| crystal | space group | case | functional | remark | result |
|---|---|---|---|---|---|
| Mg2PN3 | Cmc21 | - | r²SCAN | - | compliances at 0 K (S11) 4.02 1/TPa; compliances at 0 K (S22) 4.67 1/TPa; compliances at 0 K (S33) 6.69 1/TPa; compliances at 0 K (S12) -0.92 1/TPa; compliances at 0 K (S13) -1.41 1/TPa; compliances at 0 K (S23) -2.13 1/TPa |
| trigonal Hf$_3$S$_2$Se$_2$Te$_2$ | P3m1 | - | HSE06+D3(BJ) | - | density of states within about 0.2 eV of the Fermi level 0.122 states/eV per atom; shear modulus (Hill average) 29.23 GPa; Young's modulus (Hill average) 70.43 GPa; elastic constant C11 114.8 GPa; elastic constant C12 19.15 GPa; elastic constant C13 13.38 GPa |
| tetragonal RhRuTiSb | I-4m2 | - | r²SCAN | - | field gradient Vzz (Ti) -2.25 ×10²¹ V/m²; field gradient's asymmetry (Ti) 0.00; quadrupole coupling size (Ti) 13.4 MHz; highest NQR line (Ti) 2.87 MHz; field gradient Vzz (Ru) -2.22 ×10²¹ V/m²; field gradient's asymmetry (Ru) 0.00 |
| hexagonal Zn$_3$Au$_2$Pu | P6/mmm | - | r²SCAN | - | sizes of spin moments (with spin-orbit coupling, Pu) 4.93 μB; net spin moment (with spin-orbit coupling) 5.77 μB per formula unit |
| Ag2Al2SeS3 | C2 | F on Se's site | r2SCAN with HSE06 band edges | - | emission width at 300 K (hole capture at charge -1) 0.44 eV |
| cubic RuNiMgSc | F-43m | - | r²SCAN | - | absorption of a small sphere in water (400 to 700 nm) 20 μm²/μm³; absorption of a small sphere in water (700 to 1350 nm) 5.6 μm²/μm³ |
| hexagonal In$_2$BaSb$_2$ | P6$_3$/mmc | - | r2SCAN+rVV10 | - | field gradient Vzz (Ba) 1.05 ×10²¹ V/m²; field gradient's asymmetry (Ba) 0.00; quadrupole coupling size (Ba) 6.02 MHz; highest NQR line (Ba) 3.01 MHz; field gradient Vzz (In) -8.72 ×10²¹ V/m²; field gradient's asymmetry (In) 0.00 |
| cubic CrCu$_3$S$_4$ | P-43m | - | r²SCAN | - | computed whole band gap of the insulating spin 1.63 eV |
| Sr2PdPt4As3 | P-4m2 | - | r²SCAN | - | absorption of a small sphere in water (400 to 700 nm) 20 μm²/μm³; absorption of a small sphere in water (700 to 1350 nm) 8.7 μm²/μm³ |
| hexagonal GaPdHf | P-62c | - | r²SCAN | - | percent change of axes for 1 percent of volume (a) 0.29; percent change of axes for 1 percent of volume (c) 0.41 |
| tetragonal Bi$_2$Ca$_4$Te | I-42d | - | r2SCAN and r2SCAN+rVV10 | - | static permittivity 18 |
| BaHfF6 | Cmme | F vacancy, site 16o at 0.19 0.13 0.75 | r2SCAN with HSE06 band edges | further charges may be stable | zero phonon line (hole capture at charge 0) 8.13 eV; relaxation energy (hole capture at charge 0) 2.72 eV; emission peak if radiative (hole capture at charge 0) 5.41 eV; emission width at 300 K (hole capture at charge 0) 0.93 eV |
| rhombohedral Pb$_3$BeS$_4$ | R-3m | - | PET-OMAD-S (machine-learned potential) | without LO-TO splitting | top optical phonon 359 cm-1 |
| brannerite-type ZnV2O6 | C2/m | O vacancy, site 4i at 0.31 0 0.43, in the growth that favours it most | r2SCAN with HSE06 band edges | further charges may be stable | formation energy with Fermi level in mid gap 0.21 eV |
| cubic CdB$_6$O$_{10}$ | P2$_1$3 | - | HSE06 | - | computed band gap 6.0 eV |
| tetragonal Ga$_4$AuPt$_3$Ba$_2$ | P-4m2 | - | r²SCAN | - | bulk modulus 88 GPa |
| triclinic Zr$_3$Lu$_4$O$_{12}$ | P1 | - | r²SCAN | - | computed non-polar reference's band gap 3.61 eV |
| cubic YbAgRb$_2$Cl$_6$ | Fm-3m | - | r2SCAN+rVV10 | - | volume 29 Å³/atom |
| NaLiTcF6 | P-31c | - | r2SCAN shifted to the HSE06 gap | - | refractive index at 589 nm (across c) 1.54; refractive index at 589 nm (along c) 1.51 |
| hexagonal Sn$_2$PtHf$_6$ | P-62m | - | r²SCAN | - | reflectance (450 nm) 49 %; reflectance (550 nm) 52 %; reflectance (633 nm) 56 %; reflectance (650 nm) 56 % |
| rhombohedral NaGaC$_2$O$_6$ | R-3 | - | r²SCAN | - | energy above hull 0.0 meV/atom; cohesive energy 5.39 eV/atom; density 3.51 g/cm³ |
| monoclinic U$_2$CeLi$_3$S$_6$ | C2/m | - | r²SCAN | - | site moments (Ce) 1.08 μB; site moments (U) 2.47 μB |
| tetragonal Zn$_4$CdSe$_5$ | I-4m2 | at a temperature of 300 K | r²SCAN | - | frequency below which heat is carried (50%) 37 cm-1; frequency below which heat is carried (90%) 95 cm-1 |
| PdSb2 | Pa-3 | - | PBEsol+SOC | - | superconducting temperature at other mu star (0.10) 0.00 K; superconducting temperature at other mu star (0.16) 0.00 K |
| orthorhombic InBiBa$_2$Se$_5$ | Cmc2$_1$ | - | r2SCAN+rVV10 | - | bulk over shear modulus 1.95; longitudinal sound speed 3.37 km/s; transverse sound speed 1.86 km/s; mean sound speed 2.07 km/s; Debye temperature 198 K; minimum lattice thermal conductivity 0.41 W/(m K) |
| Ba4PbCl10 | R-3m | - | r2SCAN+rVV10 | - | volume 31 Å³/atom |
| TiP-type HfAs | - | He interstitial (He$_{\mathrm{i}}$) | r²SCAN | in a cell of 24 atoms | binding energy of one added He atom -2.31 eV; volume that one added He atom takes up 6.1 Å³ |
| rhombohedral Cd$_2$Mg$_2$RbAs$_3$ | R-3m | - | r2SCAN+rVV10 | - | distance to the next valence band 0.00 eV |
| tetragonal AuCu$_2$AsSe$_4$ | I-42m | - | r2SCAN+D4 | doubtful: it includes the strain energy of another functional's geometry | energy of mixing from Cu3AsSe4 and Au3AsSe4 in the I-42m structure -5.044 meV/atom |
| Rb6OBr4 | R-3c | - | r2SCAN+rVV10 | - | mean electron mass 0.40 m_e |
| cubic double perovskite ReCrSr$_2$O$_6$ | - | - | r2SCAN+U | metallic, and in good metals electrons carry most of the heat | bulk over shear modulus 1.89; longitudinal sound speed 6.71 km/s; transverse sound speed 3.74 km/s; mean sound speed 4.17 km/s; Debye temperature 543 K; minimum lattice thermal conductivity 1.5 W/(m K) |
| monoclinic SnIrP | P2$_1$/c | - | r²SCAN | - | unscreened plasma energy of free electrons 3.16 eV; least unscreened plasma energy over polarisations 2.51 eV; lowest plasmon 18.99 eV; sunlight absorbed by an opaque piece 50 %; daylight through a 10 nm film 41 %; width of hyperbolic range 0.00 eV |